Simulation summary

[r2SCAN] Ag2YBiS4 (Imma): unit cell volume = 705.6 Å³, number of atoms in the cell = 32
[rVV10] W2TiMoTe8 (P-6m2): unit cell volume (Z = 1) = 324.5 Å³, volume per atom = 27.04 Å³
[r2SCAN+D3(BJ)] LaCuO3 (Pbcm): unit cell volume (20 atoms) = 275.0 Å³
[PET-OMAD-S (machine-learned potential)] Zr3TiO8 (I-42m): unit cell volume = 261.3 Å³, number of atoms in the cell = 24
[BEEF-vdW] MgCdSn2P4 (I-4): unit cell volume = 417.9 Å³, number of atoms in the cell = 16, volume per atom = 26.12 Å³
[PBEsol] Mg7S5SeTe (R3m): unit cell volume (hexagonal axes, Z = 3) = 1023 Å³
[r2SCAN+U] In3VO6 (R-3): unit cell volume (hexagonal axes, Z = 6) = 744.0 Å³, volume per atom = 12.40 Å³
[PBE] PbGa2H2 (P-3m1): unit cell volume (5 atoms) = 80.55 Å³
[r2SCAN+SOC] AuAg4In (Cmmm): unit cell volume (12 atoms) = 215.4 Å³, volume per atom = 17.95 Å³
[PBEsol] Mg3InSc4Ni2 (Amm2): unit cell volume = 388.0 Å³, number of atoms in the cell = 20
[r2SCAN] La2Ag3Sn6 (Cmcm): unit cell volume = 1140 Å³, number of formula units Z = 4
[r2SCAN+rVV10] Ni2Sc2Te5 (R-3m): unit cell volume (hexagonal axes) = 2704 Å³, number of atoms in the cell = 108